DFT results

crystal, space group, method, result
Po2Sb2Se, R-3m, r2SCAN+rVV10, quasi-static Q_LSPR (−ε1/ε2) at 633 nm 0.02; fraction of incident sunlight absorbed by an opaque specimen 33 %; VLT (10 nm film) 7 %; bandwidth of hyperbolic dispersion 0.00 eV; mean imaginary part of the interband dielectric function from 800 to 2500 nm 32
BaO5RuSr2, Immm, r²SCAN, plasma energy ħω_p 1.76 eV; rms electron group velocity at EF 4.25 ×10⁵ m/s; ρλ 67.6 ×10⁻¹⁶ Ω m²; lowest free-carrier plasma energy 0.08 eV; maximum plasma frequency 3.04 eV; resistivity–mean free path product along the best axis 22.6 ×10⁻¹⁶ Ω m²
Mg4NiRh3, R-3m, optB88-vdW, calculated band gap 0.00 eV
In4Mg4Zn, I4/mmm, r²SCAN, Zn 3d PDOS at EF (states/eV/Zn atom) 0.008; In 5s PDOS at EF (states/eV/In atom) 0.13; In 5p PDOS at EF (states/eV/In atom) 0.44